{"compound": "monoclinic ZrO2", "space_group": "P21/c", "system": "Ca on Zr's site next to Y on Zr's site", "method": "HSE06", "net spin moment at charge -3 [Bohr magnetons]": 0}